First-principles data

- RuAl(110) on Mo2C(111) (ζ-Fe2N structure): r²SCAN+rVV10 ideal work of separation 3.60 J/m², W_ad (capped at 2γ_metal) 3.60 J/m², equilibrium contact angle 70 °, interface spacing 1.66 Å
- Fd-3m Gd2Ti2O7(110) on Pnma ScAlO3(100): r²SCAN+rVV10 ideal work of separation 1.48 J/m², shortest nearest-neighbor distance across the interface 1.97 Å, dipole potential step across the interface -0.39 eV